DFT results

| Crystal | Symmetry | Case | Functional | VBM depth below vacuum [eV] |
|---|---|---|---|---|
| Na$_5$VO$_5$(010) | #57 | outermost layer O, subsurface O and 3 Na, from the bulk band edges | HSE | 5.3 |
| beta-Sn$_2$P$_2$O$_7$(001) | #2 | outermost layer Sn, subsurface O, from the bulk band edges | HSE | 6.8 |
| Sr2Cu2ZnO2S2 | I4/mmm | (101) surface, ending in ZnO over S, from the bulk band edges | HSE | 5.1 |
| SnTaNbO$_6$(010) | #8 | 5.8 Å film | r²SCAN | 7.1 |
| zircon ScVO$_4$(100) | - | outermost layer O, subsurface ScVO$_2$, from the bulk band edges | HSE | 9.0 |
| KScTi2O6 | C2/c | (001) surface, 5.9 Å film | HISS | 7.4 |
| CmCl3 | P63/m | (0001) surface, 6.2 Å film | GGA-PBEsol | 6.5 |
| Zn$_2$HfTiN$_4$(010) | #7 | - | GGA-PBEsol | 4.9 |